Simulation summary

DD-RSH-CAM gives the Hf_i defect in barium hafnium oxide BaHf2O5 in C2/m a transition level above valence band (+4/+3) of 5.08 eV, a transition level below conduction band (+4/+3) of 1.42 eV, a transition level above valence band (+3/+2) of 5.19 eV and a transition level below conduction band (+3/+2) of 1.31 eV.